Simulation summary

| Formula | Symmetry | Functional | Net spin moment (with spin-orbit coupling) [μB per formula unit] |
|---|---|---|---|
| Sr2Rh4SnSb3 | P-4m2 | r2SCAN | 0.62 |
| Ba6RhPt2Au | R3 | r2SCAN | 0.46 |
| Ni2IrZn | Pmm2 | r2SCAN | 0.00 |
| Ca8CdTl2 | C2/m | r2SCAN | 0.25 |
| Cs2Rb3UO6 | C2/m | r2SCAN | 0.62 |
| La4Ge2Te | I-42d | r2SCAN | 1.52 |
| Ag2IrO4 | C2/m | r2SCAN | 0.53 |
| Y6GaSn2 | P-62m | r2SCAN | 5.08 |
| Y6RhTe2 | Pnma | r2SCAN+rVV10 | 0.05 |
| Sc4Sn2N | I4/mmm | r2SCAN | 0.53 |
| Li2Ba3TaO6 | P-3m1 | r2SCAN | 0.54 |
| WNi6Cu | P4/mmm | r2SCAN | 0.38 |
| Sc6CuSn2 | P-62m | r2SCAN | 4.23 |
| La5Sn2Ge2 | Cmce | r2SCAN | 0.93 |
| Sc6PtZn3 | P21/m | r2SCAN | 0.89 |
| Ta2Co3Si | P63/mmc | r2SCAN | 0.27 |